DFT results

orthorhombic NaCd2AlF8 (sodium cadmium aluminum fluoride) (Cmmm, No. 65) by r2SCAN => formation enthalpy -3.01 eV per atom
orthorhombic NiVF4 (nickel vanadium fluoride) (P21212, No. 18) by r²SCAN+U => formation enthalpy -2.64 eV per atom
rhombohedral Hf2V3Co intermetallic (R-3m, No. 166) by HSE06 (remark: doubtful: it includes the strain energy of another functional's geometry) => formation enthalpy -0.06 eV per atom
tetragonal InAgGeSe4 (I-4, No. 82) by r²SCAN+rVV10 => formation enthalpy -0.43 eV per atom
mullite-type Fe4Bi2O9 by r²SCAN+U, corrected for spin-orbit coupling => formation enthalpy -1.54 eV per atom
Fe7GaAl4 (P-3m1) by r2SCAN => formation enthalpy -0.17 eV per atom
GaAlCr2O6 (R3) by r²SCAN+U => formation enthalpy -2.56 eV per atom
CsNi2Te3 (R-3m) by r²SCAN+rVV10 => formation enthalpy -0.47 eV per atom